Simulation summary

We ran r2SCAN+U+rVV10 on monoclinic RbCrCl3 (No. 15) (at 300 K) and found that its cubic forces at classical thermal displacements percent of harmonic is 24, its four phonon percent of heat carrying phonons scattering is 17 and its tunnelling percent of conductivity is 37.
We ran r2SCAN meta-GGA on orthorhombic CaYCuTeS2 (No. 63) (at 300 K) and found that its cubic forces at classical thermal displacements percent of harmonic is 21, its four phonon percent of heat carrying phonons scattering is 8 and its tunnelling percent of conductivity is 5.
We ran r2SCAN meta-GGA on tetragonal Cu2InAlS4 (No. 121) (at 300 K) and found that its cubic forces at classical thermal displacements percent of harmonic is 21, its four phonon percent of heat carrying phonons scattering is 16 and its tunnelling percent of conductivity is 2.
We ran r2SCAN+rVV10 on BiCuO2 (P21/m) (at 600 K) and found that its cubic forces at classical thermal displacements percent of harmonic is 27, its four phonon percent of heat carrying phonons scattering is 16 and its tunnelling percent of conductivity is 12.
When Mn2VO6 (P42/mnm) (at 600 K) is calculated with r2SCAN+U, the cubic forces at classical thermal displacements percent of harmonic is 19, the four phonon percent of heat carrying phonons scattering is 9 and the tunnelling percent of conductivity is 8.
We ran r2SCAN meta-GGA on rhombohedral BaGe(BO3)2 (No. 148) (at 300 K) and found that its cubic forces at classical thermal displacements percent of harmonic is 13, its four phonon percent of heat carrying phonons scattering is 11 and its tunnelling percent of conductivity is 4.
We ran r2SCAN meta-GGA on Cu2Ge3O8 (C2/m) (at 300 K) and found that its cubic forces at classical thermal displacements percent of harmonic is 13, its four phonon percent of heat carrying phonons scattering is 4 and its tunnelling percent of conductivity is 4.
We ran r2SCAN+U on ZnMnSi2O6 (C2/c) (at 300 K) and found that its cubic forces at classical thermal displacements percent of harmonic is 14, its four phonon percent of heat carrying phonons scattering is 8 and its tunnelling percent of conductivity is 11.
When Mg3Si4O10(OH)2 (P-1) (at 300 K) is calculated with r2SCAN+rVV10, the cubic forces at classical thermal displacements percent of harmonic is 14.
When monoclinic La2O2(SeO4) (No. 15) (at 300 K) is calculated with r2SCAN meta-GGA, the cubic forces at classical thermal displacements percent of harmonic is 16, the four phonon percent of heat carrying phonons scattering is 7 and the tunnelling percent of conductivity is 9.
We ran r2SCAN meta-GGA on monoclinic MgZn2TeO6 (No. 15) (at 600 K) and found that its cubic forces at classical thermal displacements percent of harmonic is 22, its four phonon percent of heat carrying phonons scattering is 9 and its tunnelling percent of conductivity is 9.
We ran r2SCAN meta-GGA on orthorhombic germanium dioxide (No. 33) (at 600 K) and found that its cubic forces at classical thermal displacements percent of harmonic is 21, its four phonon percent of heat carrying phonons scattering is 52 and its tunnelling percent of conductivity is 18.
When orthorhombic MnVO4 (No. 74) (at 300 K) is calculated with r2SCAN+U, the cubic forces at classical thermal displacements percent of harmonic is 14, the four phonon percent of heat carrying phonons scattering is 10 and the tunnelling percent of conductivity is 4.
We ran r2SCAN+U on triclinic Ba2Cu2NiF12 (No. 2) (at 600 K) and found that its cubic forces at classical thermal displacements percent of harmonic is 29, its four phonon percent of heat carrying phonons scattering is 16 and its tunnelling percent of conductivity is 37.
We ran r2SCAN meta-GGA on scheelite gadolinium vanadate (at 600 K) and found that its cubic forces at classical thermal displacements percent of harmonic is 20, its four phonon percent of heat carrying phonons scattering is 7 and its tunnelling percent of conductivity is 15.
When rhombohedral ScAlCr2O6 (No. 146) (at 300 K) is calculated with r2SCAN+U, the cubic forces at classical thermal displacements percent of harmonic is 13, the four phonon percent of heat carrying phonons scattering is 2 and the tunnelling percent of conductivity is 1.
When SrLaMo2O8 (I-4) (at 600 K) is calculated with r2SCAN+U, the cubic forces at classical thermal displacements percent of harmonic is 22, the four phonon percent of heat carrying phonons scattering is 8 and the tunnelling percent of conductivity is 27.
When liberite (lithium beryllium silicate) (at 600 K) is calculated with r2SCAN meta-GGA, the cubic forces at classical thermal displacements percent of harmonic is 22, the four phonon percent of heat carrying phonons scattering is 8 and the tunnelling percent of conductivity is 8.
We ran r2SCAN meta-GGA on spinel zinc indium sulfide (at 300 K) and found that its cubic forces at classical thermal displacements percent of harmonic is 18, its four phonon percent of heat carrying phonons scattering is 9 and its tunnelling percent of conductivity is 6.
When RuAl2 (Fddd) (at 300 K) is calculated with r2SCAN meta-GGA, the cubic forces at classical thermal displacements percent of harmonic is 11, the four phonon percent of heat carrying phonons scattering is 3 and the tunnelling percent of conductivity is 2.
When LiBaMnO3 (Cmcm) (at 300 K) is calculated with r2SCAN+U, the cubic forces at classical thermal displacements percent of harmonic is 18, the four phonon percent of heat carrying phonons scattering is 14 and the tunnelling percent of conductivity is 14.
We ran r2SCAN+U on A-site-ordered perovskite YMn3Al4O12 (at 600 K) and found that its cubic forces at classical thermal displacements percent of harmonic is 16, its four phonon percent of heat carrying phonons scattering is 12 and its tunnelling percent of conductivity is 20.
We ran r2SCAN meta-GGA on Mg6HfS8 (Fm-3m) (at 600 K) and found that its cubic forces at classical thermal displacements percent of harmonic is 25, its four phonon percent of heat carrying phonons scattering is 16 and its tunnelling percent of conductivity is 32.
When orthorhombic BaCaZnP2 (No. 36) (at 300 K) is calculated with r2SCAN+rVV10, the cubic forces at classical thermal displacements percent of harmonic is 20, the four phonon percent of heat carrying phonons scattering is 4 and the tunnelling percent of conductivity is 4.
We ran r2SCAN meta-GGA on LiMgPdSn-type TiFeCoAl (at 300 K) and found that its cubic forces at classical thermal displacements percent of harmonic is 9, its four phonon percent of heat carrying phonons scattering is 6 and its tunnelling percent of conductivity is 0.00.
We ran r2SCAN meta-GGA on half-Heusler DyNiSb (at 600 K) and found that its cubic forces at classical thermal displacements percent of harmonic is 20, its four phonon percent of heat carrying phonons scattering is 14 and its tunnelling percent of conductivity is 3.
When monoclinic Mg4NiO5 (No. 12) (at 600 K) is calculated with r2SCAN+U, the cubic forces at classical thermal displacements percent of harmonic is 19, the four phonon percent of heat carrying phonons scattering is 13 and the tunnelling percent of conductivity is 8.
When zinc blende gallium antimonide (No. 216) (at 300 K) is calculated with r2SCAN+rVV10, the cubic forces at classical thermal displacements percent of harmonic is 17, the four phonon percent of heat carrying phonons scattering is 22 and the tunnelling percent of conductivity is 0.00.
We ran r2SCAN+rVV10 on TiS3 (P21/m) (at 600 K) and found that its cubic forces at classical thermal displacements percent of harmonic is 24, its four phonon percent of heat carrying phonons scattering is 17 and its tunnelling percent of conductivity is 7.
We ran r2SCAN meta-GGA on cubic V3Co (No. 223) (at 300 K) and found that its cubic forces at classical thermal displacements percent of harmonic is 9, its four phonon percent of heat carrying phonons scattering is 12 and its tunnelling percent of conductivity is 1.
When orthorhombic lithium nickel phosphate (No. 63) (at 300 K) is calculated with r2SCAN+U, the cubic forces at classical thermal displacements percent of harmonic is 14, the four phonon percent of heat carrying phonons scattering is 6 and the tunnelling percent of conductivity is 4.
We ran r2SCAN meta-GGA on orthorhombic BaLaGaO4 (No. 19) (at 600 K) and found that its cubic forces at classical thermal displacements percent of harmonic is 24, its four phonon percent of heat carrying phonons scattering is 13 and its tunnelling percent of conductivity is 44.